First-principles data

[DFT-r2SCAN] SrHf3N4 (R-3m): crystal density = 10.99 g/cc, signed distance to the hull of all other phases (positive above) = 15 meV/atom, energy of cohesion = 6.76 eV/atom, density of states at the Fermi level = 0.20 per eV per atom
[DFT-r2SCAN] CaNi2AlIn (I-4m2): crystal density = 5.475 g/cc, mean nearest-neighbour distance = 2.567 Å, lattice parameter along the a axis = 4.186 Å, lattice constant c = 10.36 Å, mean distance between the indium site and the 4 closest atoms = 2.544 Å
[r2SCAN+rVV10] SrRuSi (P4/nmm): crystal density = 5.22 g/cc, signed distance to the hull of all other phases (positive above) = -12 meV/atom, energy of cohesion = 5.11 eV/atom, density of states at the Fermi level = 0.32 per eV per atom
[r2SCAN+rVV10] YInW2N6 (P2_1/m): crystal density = 8.07 g/cc, signed distance to the hull of all other phases (positive above) = 37 meV/atom, energy of cohesion = 6.03 eV/atom
[r2SCAN+rVV10] amorphous Y52La48 oxide (remark: a learned potential made the glass): mass per unit volume = 5.633 g/cc, elastic modulus = 91.579 GPa, average coordination number of the cations = 6.090, bond length averaged over all bonds = 2.360 Å, energy of formation = -3.718 eV/atom
[DFT-r2SCAN] CuTiS2 (P3m1): crystal density = 4.33 g/cc, signed distance to the hull of all other phases (positive above) = 120 meV/atom, energy of cohesion = 4.69 eV/atom, density of states at the Fermi level = 0.18 per eV per atom
[DFT-PBEsol] Li12SbAs3 (Pm-3m): crystal density = 3.011 g/cc, mean nearest-neighbour distance = 2.647 Å, lattice parameter along the a axis = 6.189 Å, mean bond length at the Sb site for 8-fold coordination = 2.746 Å, mean bond length at the As site for 8-fold coordination = 2.659 Å
[DFT-r2SCAN] LaFe2Ge2 (I4/mmm): crystal density = 7.18 g/cc